Simulation summary

ReRu in R-3m by PBEsol => unit-cell volume (hexagonal axes, 6 atoms) 83.95 Å³, volume per atom 13.99 Å³
Sn₄InCo₂Au in P3̄m1 by r2SCAN => unit cell volume 162.5 Å³, number of atoms in the cell 8, volume per atom 20.31 Å³